Calculations on rock-salt cadmium sulfide in Fm-3m (+1% uniaxial strain along [111]) with PBEsol+D3 yield a total energy per atom referenced to zero strain of 0.536 meV atom⁻¹ and a stress along the uniaxial loading direction (positive for tension) of 0.885 GPa.
With r²SCAN+rVV10, we obtain for ZrY2Sb3 in I4/mmm a 4d-projected local density of states at the Fermi level per eV per yttrium atom of 0.31, a 4d-projected local density of states at the Fermi level per eV per zirconium atom of 0.94, a 5s-projected local density of states at the Fermi level per eV per antimony atom of 0.005 and a 5p-projected local density of states at the Fermi level per eV per antimony atom of 0.11.
Calculations on AcB3O6 in Ibam with r2SCAN yield a nearest-neighbour B–O distance of 1.34 Å and a nearest-neighbour Ac–O distance of 2.54 Å.
Calculations on Al4CuIrBa2 in Amm2 with r2SCAN (remark: metallic, and in good metals electrons carry most of the heat) yield a Pugh's ratio B/G of 1.74, a longitudinal sound velocity of 4.20 km/s, a transverse elastic wave velocity vt of 2.40 km/s, a Debye-averaged speed of sound of 2.66 km/s, a ΘD of 275 K and a κph,min of 0.60 W/m·K.